Compound; Space group; Case; Theory; Remark; Result
BaPdO3; P6_3mc; -; mBEEF; doubtful; hole effective mass mh* harmonically averaged over directions 3.505 m_0
SrGaSb; P3m1; -; DFT-r2SCAN; -; hole effective mass mh* harmonically averaged over directions 0.261 m_0
MoTeSe; Cm; -; r2SCAN+rVV10; -; "hole effective mass mh* harmonically averaged over directions 1.202 m_0; largest normal-mode wavenumber at the simulation cell's Brillouin-zone center 323.0 cm-1"
Al4InGaP4As2; Cm; +4.5% uniaxial strain along [001]; HLE17; -; hole effective mass mh* harmonically averaged over directions 0.286 m_0
Na2CdO2; I4/mmm; -; DFT-r2SCAN; doubtful; hole effective mass mh* harmonically averaged over directions 1.825 m_0
CdSbO3; R3; -; revTPSS; -; hole effective mass mh* harmonically averaged over directions 2.058 m_0
H2InI5; P1; -; rVV10; -; "hole effective mass mh* harmonically averaged over directions 0.664 m_0; modulus of rigidity (Hill average) 5.63 GPa; Hill Young's modulus EH 14.22 GPa; ν (Hill average) 0.262"
Zr3Pt4As4; I-42m; on the lattice of Zr3Pt4Sb4; r2SCAN+D3(BJ); doubtful; hole effective mass mh* harmonically averaged over directions 0.342 m_0
BaGe7As6P6; P-1; -; DFT-PBEsol; doubtful; hole effective mass mh* harmonically averaged over directions 0.389 m_0
C12H14N4O6Zn; P-1; at 0.5 GPa; r2SCAN+D3(BJ); doubtful; hole effective mass mh* harmonically averaged over directions 2.661 m_0
Li4CuCl5; R3m; -; DFT-PBEsol; -; hole effective mass mh* harmonically averaged over directions 1.417 m_0